Simulation summary

| crystal | space group | system | theory | remark | result |
|---|---|---|---|---|---|
| film of GaAs(100) (F-43m) on BeTe(100) (F-43m), fit 2 | - | - | HSE06 hybrid DFT | this method missed its lab check | electron barrier from the substrate into the film -1.18 eV |
| CsRbK2CuAs2 | R3m | - | r2SCAN meta-GGA | - | crystallographic density Dx 3.086 g/cm³; mean NN distance 2.988 angstrom; a-axis length 5.751 angstrom; lattice constant c 28.74 angstrom; mean distance between the copper site and the 2 closest atoms 2.242 angstrom |
| Gd3CoAlS7 | P63 | - | r2SCAN meta-GGA | - | E_hull 21 meV/atom; cohesive energy 5.24 eV atom⁻¹; crystallographic density Dx 5.20 g/cm³ |
| CuZn2F6 | P21/c | - | r2SCAN meta-GGA | - | CBM effective mass 43.00 m0 |
| SrMnO2I | Cmcm | at 300 K | r2SCAN+U | - | median vg (heat carriers, lowest-κ direction) 1.5 km/s; median heat-carrier lifetime in the least thermally conductive direction 12 ps |
| CaPb4S5 | Immm | - | PET-OMAD-S (machine-learned potential) | - | bulk modulus 55 GPa |
| BaAgBi | P63/mmc | - | r2SCAN+rVV10 | - | rms vibrational amplitude of barium in the c direction at 298 K 0.108 angstrom; Ba RMS displacement ⊥ c at 298 K 0.112 angstrom; rms vibrational amplitude of silver in the c direction at 298 K 0.162 angstrom; Ag RMS displacement ⊥ c at 298 K 0.111 angstrom; rms vibrational amplitude of bismuth in the c direction at 298 K 0.141 angstrom; Bi RMS displacement ⊥ c at 298 K 0.093 angstrom |
| CdS(000-1)–TiAl interface | - | - | r2SCAN with HSE06 band edges | this method failed a lab check: a barrier's change between two contacts on one III–V crystal; this method failed a lab check: a barrier's change between two nitrides or other such compounds on Si or Ge | n-type SBH 0.186 eV; p-type SBH 1.98 eV |
| KIO2F2 | Pca21 | - | r2SCAN meta-GGA | - | bulk modulus 23 GPa |
| BeAl2SnP4 | I-4 | - | r2SCAN meta-GGA | - | rigidity modulus 53 GPa; Young's modulus of elasticity 131 GPa |
| Nd2Ni2Cd | P4/mbm | - | r2SCAN meta-GGA | - | resistivity–mean free path product along the worst axis 20.2 ×10⁻¹⁶ Ω m² |
| Sm2OSeF2 | P63/m | - | r2SCAN meta-GGA | - | F 2p electron count per atom (filled states) 5.6; fluorine 2p band centre (filled states only, valence band top at zero) -5.45 eV |
| K2CaCdBi2 | P-4m2 | on the lattice of K2CaCdSb2 | HSEsol | - | calculated electronic band gap 0.70 eV |
| Ti3AlC | Pm-3m | +2.4% biaxial strain in the (001) plane | PET-MAD-S 1.6 (machine-learned potential) | - | frequency of the lowest Γ-point optical mode (negative values denote imaginary frequencies) 224.6 cm⁻¹ |
| CoCrO4·H2O | C2/c | - | r2SCAN+U | - | closest O–H contact distance 0.99 angstrom; closest Cr–O contact distance 1.63 angstrom; closest Co–O contact distance 2.00 angstrom |
| Ge2As2S7 | Pc | - | HSE06 hybrid DFT | - | calculated electronic band gap 2.92 eV |